{"compound": "MoCu3Te4", "space_group": "P-43m, no. 215", "method": "r2SCAN+rVV10", "logarithmic volume derivative of the magnetic moment": 0.53, "incompressibility K [GPa]": 30.2}
{"compound": "Au2Cu3Pd3", "space_group": "Pmmm, no. 47", "method": "r2SCAN", "bare Drude plasma energy [eV]": 6.20, "smallest principal Drude plasma energy ħω_p [eV]": 6.08, "plasmonic figure of merit −ε′/ε″ at 633 nm": 0.54, "solar absorptance at zero transmittance [%]": 33, "T_vis of a 10 nm film [%]": 29, "spectral width of the hyperbolic regime [eV]": 0.00}
{"compound": "FeInIrO6", "space_group": "P-31c", "method": "r2SCAN+U", "C11 [GPa]": 319, "C12 [GPa]": 157, "C13 [GPa]": 125, "C33 [GPa]": 204, "C44 [GPa]": 88.5, "C15 [GPa]": -20.7}
{"compound": "Mo2Se3S", "space_group": "P-6m2, no. 187", "method": "r2SCAN with spin–orbit coupling", "remark": "The undoped crystal's own electrons and holes change the coefficient by 10 μV/K or more up to 10¹⁹ per cm³ at 600 K and up to 10¹⁹ at 900 K, and the second set's often at heavier doping and lower temperature too. Those values, of which some even have their sign reversed, hang on the gap, and on giving electrons and holes the same relaxation time. r2SCAN usually makes a gap too narrow", "undoped Seebeck coefficient at 300 K [uV/K]": -207, "undoped Seebeck coefficient at 600 K [uV/K]": -93, "undoped Seebeck coefficient at 900 K [uV/K]": -41}
{"compound": "RuSc3C4", "space_group": "C2/m, no. 12", "method": "r2SCAN", "bulk elastic modulus [GPa]": 192}
{"compound": "NbTa3O10", "space_group": "P1, no. 1", "system": "+1.5% uniaxial strain along [100]", "method": "r2SCAN", "strain energy E_s [meV per atom]": 1.287, "uniaxial stress σ (positive in tension) [GPa]": 2.523}
{"compound": "K2PbO2", "space_group": "P-1", "system": "N substituting for O (site 1 of 4), 1 in 16", "method": "r2SCAN+rVV10", "remark": "doubtful: it includes the strain energy of another functional's geometry", "substitutional energy [eV]": 4.95}
{"compound": "VPdTe4", "space_group": "Cm, no. 8", "method": "r2SCAN+rVV10", "C46 [GPa]": -11.6}
{"compound": "Zr5HfN3", "space_group": "Cmmm, no. 65", "method": "r2SCAN", "bare Drude plasma energy [eV]": 3.89, "smallest principal Drude plasma energy ħω_p [eV]": 2.94, "solar absorptance at zero transmittance [%]": 49, "T_vis of a 10 nm film [%]": 33, "average interband ε₂ between 800 and 2500 nm": 23}
{"compound": "Sr2Au", "space_group": "Pnnm", "method": "r2SCAN", "formation enthalpy [eV atom⁻¹]": -0.59}
{"compound": "TeSe2", "space_group": "R-3m, no. 166", "method": "HSE06", "calculated band gap [eV]": 0.41}
{"compound": "V2CaO4", "space_group": "P2_1/m, no. 11", "method": "r2SCAN+U", "formation energy relative to the convex hull [meV per atom]": 23, "density ρ [g/cm^3]": 4.08}